Computed values

r2SCAN meta-GGA run on cubic Cr₄NiGaS₈ [F4̄3m] finished: cell volume (Z = 4) = 974.6 Å³
HSE06+D3 run on Ag2TeO3 [P21/c] finished: conventional cell volume = 350.4 Å³, number of atoms in the cell = 24